DFT results

With r2SCAN+rVV10, we obtain for trigonal PbInNpBr6 (space group P-31c, trigonal) an energy above hull of 71 meV/atom, a cohesive energy of 3.49 eV/atom, a density of 5.08 g/cm³ and a formation energy with spin-orbit coupling of -1.257 eV/atom.

With DFT (r2SCAN), we obtain for monoclinic Cs2(NH3)H2 (space group Cm, monoclinic) an energy above hull of 34 meV/atom, a cohesive energy of 2.52 eV/atom and a density of 2.84 g/cm³.

With r2SCAN+rVV10, we obtain for C10H6Br2Cl4CuN2 (space group C2/c) an energy above hull of 255 meV/atom, a cohesive energy of 4.63 eV/atom and a density of 2.35 g/cm³.

With DFT (r2SCAN), we obtain for monoclinic Ag2In2GeO6 (space group C2/m, monoclinic) an energy above hull of 70 meV/atom, a cohesive energy of 4.19 eV/atom and a density of 6.37 g/cm³.

Calculations on orthorhombic RbCuMgF6 (space group Imma, orthorhombic) with DFT (r2SCAN) yield an energy above hull of 0.0 meV/atom, a cohesive energy of 4.04 eV/atom and a density of 3.70 g/cm³.

With r2SCAN+rVV10, we obtain for triclinic C26H30Cu2N4O10 (space group P-1, triclinic) an energy above hull of 170 meV/atom, a cohesive energy of 4.88 eV/atom and a density of 1.73 g/cm³.

Calculations on monoclinic RbTlMgI4 (space group P21/m, monoclinic) with r2SCAN+rVV10 yield an energy above hull of 27 meV/atom, a cohesive energy of 2.75 eV/atom, a density of 4.60 g/cm³ and a formation energy with spin-orbit coupling of -1.165 eV/atom.

With r2SCAN+rVV10, we obtain for rhombohedral Na4ZnAs2 (space group R-3m, rhombohedral) an energy above hull of 14 meV/atom, a cohesive energy of 2.29 eV/atom and a density of 2.77 g/cm³.

With r2SCAN+rVV10, we obtain for LiLa5Te8 (space group I-4) an energy above hull of 8 meV/atom, a cohesive energy of 4.86 eV/atom, a density of 6.39 g/cm³ and a formation energy with spin-orbit coupling of -1.795 eV/atom.

Calculations on rhombohedral ordered W0.5Mo0.5F3 (space group R-3, rhombohedral) with r2SCAN+U yield an energy above hull of 0.0 meV/atom and a density of 5.75 g/cm³.

Calculations on C12H10O2 (space group P21/c) with r2SCAN+rVV10 yield an energy above hull of 387 meV/atom, a cohesive energy of 5.03 eV/atom and a density of 1.33 g/cm³.

Calculations on trigonal CsPbScF6 (space group P312, trigonal) with DFT (r2SCAN) yield an energy above hull of 63 meV/atom, a cohesive energy of 4.81 eV/atom, a density of 4.15 g/cm³ and a formation energy with spin-orbit coupling of -3.348 eV/atom.